Computed values

- CuNiCoZr (#47): HSEsol unit cell volume (4 atoms) 50.42 Å³
- Sr4PBiS (#107): PET-OMAD-S+D3(BJ) (machine-learned potential) volume of the unit cell (14 atoms) 457.6 Å³
- GeCSi6 (R3): DFT (PBE) cell volume (hexagonal axes) 386.6 Å³, number of formula units Z 3
- BaYAg10 (Pmmm): DFT (r2SCAN) cell volume (Z = 1) 257.6 Å³
- Rh2Mn2Ca2As3P (#5): r2SCAN+rVV10 volume of the conventional unit cell 334.9 Å³, number of atoms in the cell 20, volume per atom 16.74 Å³
- ordered Sc0.8Al0.2N (#12): MACE-MPA-0 (machine-learned potential) unit cell volume (20 atoms) 218.5 Å³
- Pt3Mo (#123): DFT (r2SCAN) unit cell volume (Z = 1) 61.01 Å³
- Al2MgTe2Se2 (#166): HSE06+D3 cell volume V (hexagonal axes) 552.3 Å³, number of atoms in the cell 21, volume per atom 26.30 Å³
- zirconium monogermanide (ZrGe) (#216): DFT (PBEsol) unit cell volume 221.8 Å³, number of atoms in the cell 8
- Ag2Be2SnS5 (P21): r2SCAN+rVV10 unit cell volume 387.0 Å³, number of atoms in the cell 20
- Pb2GeSn (Pmm2): rev-vdW-DF2 cell volume 288.9 Å³, number of atoms in the cell 8
- Pb3S2Te (#164): optB88-vdW cell volume (12 atoms) 361.0 Å³
- VNiKO4 (#33): DFT (r2SCAN) unit cell volume 420.8 Å³, number of atoms in the cell 28
- titanium monosilicide (TiSi) (#198): DFT (r2SCAN) conventional cell volume (8 atoms) 122.0 Å³
- PtZnCl6 (#5): r2SCAN+rVV10 unit cell volume 366.4 Å³, number of atoms in the cell 16
- half-Heusler FeTaSb: DFT (PBEsol) cell volume 204.3 Å³, number of formula units Z 4
- K4Br3Cl (#229): r2SCAN+D4 unit cell volume 478.3 Å³, number of formula units Z 2, volume per atom 29.90 Å³
- WFe2Al (Fm-3m): DFT (r2SCAN) (remark: not the ground state) volume of the unit cell (Z = 4) 195.9 Å³
- HfZrTa2Ge2 (I4mm): optB86b-vdW unit cell volume 219.8 Å³, number of atoms in the cell 12
- Ni2Co21B6 (Fm-3m): MACE-MPA-0 (machine-learned potential) unit cell volume 1135 Å³, number of formula units Z 4, volume per atom 9.788 Å³
- Pd4Tb8CaBa3O20 (#87): DFT (r2SCAN) cell volume 994.3 Å³, number of formula units Z 2
- HfCoSi (I4/mmm): DFT (r2SCAN) unit cell volume 173.9 Å³, number of atoms in the cell 12, volume per atom 14.49 Å³
- ZrVC2 (R-3m): MACE-MPA-0 (machine-learned potential) unit-cell volume (hexagonal axes) 131.5 Å³, number of formula units Z 3, volume per atom 10.96 Å³
- zircon-type ytterbium vanadate: DFT (r2SCAN) unit cell volume (24 atoms) 308.6 Å³, volume per atom 12.86 Å³